Simulation summary

According to r2SCAN+rVV10, non-crystalline Si₀.₆₆Zr₀.₁₉Mg₀.₁₅OxNy (N/(N+O) = 0.35) (remark: a learned potential made the glass) has a vibrational entropy at 300 K of 1.70 k_B per atom and a zero-point energy of 95.5 meV/atom.

According to PBEsol+DMFT, Ti₃Co₃RuAl (C222₁) has an electronic heat capacity coefficient γ of 29.776 mJ/(mol K²).

According to r2SCAN meta-GGA, Ba5Si2Te (I4/mcm) has an energy above hull of 78 meV/atom, a cohesive energy of 3.51 eV/atom, a states at Fermi level of 0.64 per eV per atom, an unenhanced Sommerfeld coefficient of 12.00 mJ/(mol K²), a density of 4.66 g/cm³ and a formation energy with spin-orbit coupling of -0.788 eV/atom.

At the PBEsol+DMFT level, ZrV2C2 (R-3m) shows an electronic heat capacity coefficient γ of 6.040 mJ/(mol K²).

According to r2SCAN meta-GGA, Hf₅RhSb₂ (I4/mcm) has an energy above hull of 58 meV/atom, a cohesive energy of 5.90 eV/atom, a states at Fermi level of 0.92 per eV per atom, an unenhanced Sommerfeld coefficient of 17.44 mJ/(mol K²), a density of 12.37 g/cm³ and a formation energy with spin-orbit coupling of -0.612 eV/atom.

According to r2SCAN meta-GGA, La2Pd4ZnSb3 (P-4m2) has an energy above hull of 28 meV/atom, a cohesive energy of 4.29 eV/atom, a states at Fermi level of 0.44 per eV per atom, an unenhanced Sommerfeld coefficient of 10.4 mJ/(mol K²), a density of 8.61 g/cm³ and a formation energy with spin-orbit coupling of -0.944 eV/atom.

At the PBEsol+DMFT level, TiCo₄Ge₃ (I4/mmm) (+2.4% biaxial strain in the (001) plane) shows an electronic heat capacity coefficient γ of 40.696 mJ/(mol K²).

According to r2SCAN meta-GGA, Nb₃Al₂N (P4₁32) has a heat capacity at constant pressure at 300 K of 129.6 J/(mol K), a specific heat at 300 K of 0.374 J/(g K) and an electrons part of heat capacity of 1.8 J/(mol K).

According to PBEsol+DMFT, PdNi₄ (C2/m) has an electronic heat capacity coefficient γ of 129.85 mJ/(mol K²).

According to PBEsol+DMFT, Ru₃Pd₃Al₅Sn (Cmm2) has an electronic heat capacity coefficient γ of 6.19 mJ/(mol K²).

At the r2SCAN meta-GGA level, Y₃Au₄ (R3̄) shows an energy above hull of 10 meV/atom, a cohesive energy of 4.65 eV/atom, a states at Fermi level of 0.45 per eV per atom, an unenhanced Sommerfeld coefficient of 7.49 mJ/(mol K²), a density of 11.2 g/cm³ and a formation energy with spin-orbit coupling of -0.958 eV/atom.

At the r2SCAN meta-GGA level, MgZrRuRh (P4mm) shows an energy above hull of 51 meV/atom, a cohesive energy of 5.38 eV/atom, a states at Fermi level of 0.43 per eV per atom, an unenhanced Sommerfeld coefficient of 4.08 mJ/(mol K²) and a density of 8.20 g/cm³.

At the r2SCAN meta-GGA level, VNi₁₂Sb₃ (P4/mmm) shows an energy above hull of 42 meV/atom, a cohesive energy of 4.37 eV/atom, a states at Fermi level of 0.76 per eV per atom, an unenhanced Sommerfeld coefficient of 28.8 mJ/(mol K²), a density of 9.56 g/cm³ and a formation energy with spin-orbit coupling of -0.107 eV/atom.

According to PBEsol+DMFT, Mo₃S₄Se₂ (P3m1) has an electronic heat capacity coefficient γ of 8.217 mJ/(mol K²).

At the PBEsol+DMFT level, Ba₂Co₂Zn (R3̄m) shows an electronic heat capacity coefficient γ of 42.255 mJ/(mol K²).

According to r2SCAN meta-GGA, VTc (Pm3̄m) has an energy above hull of 0.0 meV/atom, a cohesive energy of 5.92 eV/atom, a states at Fermi level of 0.32 per eV per atom, an unenhanced Sommerfeld coefficient of 1.50 mJ/(mol K²) and a density of 9.10 g/cm³.